DFT results

barium gold antimonide (BaAuSb) (P6_3/mmc) by r²SCAN+rVV10 -> unit cell volume (6 atoms) 184.0 Å³, volume per atom 30.66 Å³
manganese rhenium oxide (MnRe2O8) (Cm) by r²SCAN+U -> cell volume V (22 atoms) 495.9 Å³
Ta-Nb-Hf-Mn compound TaNbHf3Mn (R3m) by PBE -> cell volume (hexagonal axes) 345.3 Å³, number of atoms in the cell 18
Mg-Sc-Ti compound Mg3Sc4Ti (P4/mmm) by PET-OMat-S (machine-learned potential) -> volume of the conventional unit cell 182.6 Å³, number of atoms in the cell 8
Mo-Ag compound MoAg (P4/nmm) by MACE-MPA-0 (machine-learned potential) -> unit cell volume 68.99 Å³, number of atoms in the cell 4
WMoOF8 (Cm) by rVV10 -> volume of the unit cell 339.8 Å³, number of atoms in the cell 22, volume per atom 15.45 Å³
rubidium lanthanum bromide (Rb3LaBr6) (R-3) by LDA -> volume of the unit cell (hexagonal axes, 30 atoms) 1194 Å³
rubidium potassium cadmium arsenide (RbKCd2As2) (P4mm) by PET-OMAD-S (machine-learned potential) -> unit cell volume 166.9 Å³, number of formula units Z 1
ordered CoGe0.25Si0.75 (Pm) by LDA -> volume of the unit cell (8 atoms) 90.90 Å³
copper zinc oxide (CuZn3O3) (Cmc2_1) by r²SCAN -> unit cell volume 1674 Å³, number of atoms in the cell 140
Mo2VLa2TlO12 (P4/nbm) by r²SCAN -> unit-cell volume (36 atoms) 532.8 Å³, volume per atom 14.80 Å³
half-Heusler CdNaAs by r²SCAN -> volume of the unit cell (12 atoms) 280.3 Å³, volume per atom 23.36 Å³
magnesium mercury selenide (MgHg4Se5) (I-4m2) by PET-MAD-S 1.6+D3(BJ) (machine-learned potential) -> unit cell volume 571.3 Å³, number of formula units Z 2
Cu-Pt-Ni-Ga compound CuPtNiGa (F-43m) by PBE -> volume of the conventional unit cell 211.1 Å³, number of formula units Z 4
Pb2HfTiO6 (Fm-3m) by PBEsol -> volume of the conventional unit cell 516.3 Å³, number of atoms in the cell 40
calcium rhodium germanide (Ca2Rh3Ge5) (Ibam) by r²SCAN -> volume of the unit cell 716.8 Å³, number of atoms in the cell 40